{"formula": "TiSiTe", "sg": "P4/nmm", "xc": "r²SCAN+rVV10", "absorptive part of the interband relative permittivity at 0.5 eV": 22, "absorptive part of the interband relative permittivity at 0.75 eV": 9.3, "absorptive part of the interband relative permittivity at 1 eV": 12, "absorptive part of the interband relative permittivity at 1.25 eV": 13, "absorptive part of the interband relative permittivity at 1.5 eV": 14, "absorptive part of the interband relative permittivity at 2 eV": 16}
{"formula": "Hf2Ti2Si3", "sg": "#12", "xc": "DFT (r2SCAN)", "mean atomic volume [Å^3/atom]": 16.6}
{"formula": "Bi2ZnO6", "sg": "#162", "xc": "hybrid DFT (HSE06)", "calculated energy band gap [eV]": 1.16, "observed": "Bi2ZnO6 (P42/mnm): band gap = 1.8 eV (approximate, n-type conductor)"}
{"formula": "Al8BiAs7", "sg": "#216", "xc": "r²SCAN+rVV10", "theoretical density [g/cc]": 4.15, "E_compound − E_competing phases [meV/atom]": 38, "cohesive energy of the solid [eV/atom]": 3.86}
{"formula": "Zn0.375Cd0.625Se/Hg0.4375Zn0.25Cd0.1875Mg0.125Se on a (001) InP substrate", "xc": "HSE06 + SOC", "conduction band discontinuity ΔEc (positive if higher in Hg0.4375Zn0.25Cd0.1875Mg0.125Se) [eV]": -0.482, "valence band discontinuity ΔEv (positive if higher in Zn0.375Cd0.625Se) [eV]": -0.196, "calculated band gap Eg of Zn0.375Cd0.625Se [eV]": 1.62, "calculated band gap Eg of Hg0.4375Zn0.25Cd0.1875Mg0.125Se [eV]": 0.940}
{"formula": "FeNi5Al4", "sg": "P4/mmm", "xc": "DFT (r2SCAN)", "absorptive part of the interband relative permittivity at 0.5 eV": 48, "absorptive part of the interband relative permittivity at 0.75 eV": 26, "absorptive part of the interband relative permittivity at 1 eV": 22, "absorptive part of the interband relative permittivity at 1.25 eV": 13, "absorptive part of the interband relative permittivity at 1.5 eV": 10, "absorptive part of the interband relative permittivity at 2 eV": 9.8}
{"formula": "MgV2Cl6", "sg": "C2/m", "xc": "r²SCAN+U+rVV10 shifted to the HSE06 gap", "direct absorption onset at α = 1 μm⁻¹ [eV]": 4.50, "calculated absorption threshold measured from the band-gap energy [eV]": 0.14, "direct absorption onset at α = 10 μm⁻¹ [eV]": 5.62, "α at 589 nm (direct transitions only) [per μm]": 0.00, "theoretical maximum power conversion efficiency of a 0.5 μm thick solar cell from direct absorption [%]": 0.0}
{"formula": "C5H11NNiO7S", "sg": "#4", "xc": "r²SCAN+rVV10", "energy above the convex hull [meV/atom]": 122, "cohesive energy of the solid [eV/atom]": 4.47, "theoretical density [g/cc]": 2.06}
{"formula": "NaTbP2S6", "sg": "#2", "xc": "the study of doping limits (r²SCAN+rVV10, against HSE06's band edges)", "E_CBM − E_pin for n-type doping [eV]": 1.31, "lowest Fermi level attainable by p-type doping, referenced to the VBM [eV]": 0.40}
{"formula": "Sr4AlNbO8", "sg": "#14", "case": "hydrogen interstitial, in the growth that favours it most", "xc": "r²SCAN with HSE06 band edges", "charge-state +1 formation energy (EF at the VB maximum) [eV]": -2.12, "charge-state -1 formation energy (EF at the VB maximum) [eV]": 5.37}
{"formula": "Ca4Tl3Sn", "sg": "#123", "xc": "DFT (r2SCAN)", "n(Sn 5p) per atom summed over filled states": 3.5, "occupied Sn 5p band center relative to the Fermi level [eV]": -2.01}
{"formula": "TiO2-B", "case": "+6.75% shear strain between [001] and [010]", "xc": "DFT (LDA)", "electron band mass [m_e]": 1.96, "observed": "unstrained TiO2 (anatase, I41/amd): electron mass = 1 m_e (approximate)"}
{"formula": "Ca2PtCu3Sn4", "sg": "#115", "xc": "DFT (r2SCAN)", "density of states at the Fermi level [per eV per atom]": 0.42}
{"formula": "film of TiO2(112) (I4_1/amd) on WO3(001)", "xc": "r²SCAN+rVV10 with HSE06 band edges", "valence band discontinuity ΔEv (positive if higher in TiO2) [eV]": 0.23, "conduction band discontinuity ΔEc (positive if higher in TiO2) [eV]": 2.16}
{"formula": "ZnGa2HfN4", "sg": "I-42m", "xc": "hybrid DFT (HSE06)", "calculated smallest direct gap [eV]": 3.908}
{"formula": "Ac2NiNpO8", "sg": "#2", "xc": "r²SCAN+U", "formation energy per atom [eV/atom]": -2.80}
{"formula": "CoMnS2", "sg": "#115", "xc": "r²SCAN+rVV10", "remark": "has imaginary modes; may be too low, without LO-TO splitting", "highest phonon frequency ω_max [cm⁻¹]": 331}
{"formula": "PdSc2NpO8", "sg": "#65", "xc": "DFT (r2SCAN)", "mean atomic volume [Å^3/atom]": 12.3}
{"formula": "Sc2Se2Te", "sg": "#71", "xc": "DFT (PBEsol)", "reciprocal of the direction-averaged inverse hole effective mass [m_e]": 0.212, "Voigt–Reuss–Hill shear modulus [GPa]": 30.08, "VRH-averaged elastic modulus E [GPa]": 73.95, "Poisson's ratio νH in the Hill approximation": 0.229, "longitudinal sound velocity vl (polycrystalline) [km s⁻¹]": 4.206}
{"formula": "Tl5Rh2Cl12", "sg": "#12", "xc": "r²SCAN+rVV10", "electric field gradient Vzz at Rh [×10²¹ V/m²]": -7.45, "Rh quadrupolar asymmetry parameter ηQ": 0.14}
{"formula": "TaZnAl2", "sg": "#139", "xc": "SevenNet-l3i5 (machine-learned potential)", "bulk modulus [GPa]": 133}
{"formula": "chalcopyrite LiInTe2", "case": "+0.8% biaxial strain in the (110) plane", "xc": "PET-OMat-S (machine-learned potential)", "strain energy Es [meV/atom]": 0.602, "average in-plane stress (tensile positive) [GPa]": 0.329}
{"formula": "CsTlCeF6", "sg": "#149", "xc": "hybrid DFT (HSE06)", "calculated energy band gap [eV]": 3.71}
{"formula": "InAlSe2", "sg": "I4/mcm", "xc": "DFT (r2SCAN)", "mean atomic volume [Å^3/atom]": 25.7}